Zr2BiSb2 [P4/mbm] by r2SCAN => volume 24.7 Å³ per atom